Formula  Symmetry  Theory  Conduction-band effective mass [m_0]
Cu₂CdGeTe₃Se  Cm  r2SCAN+rVV10  0.21
lithium barium phosphide Li₄BaP₂  R3̄m  TASK  0.47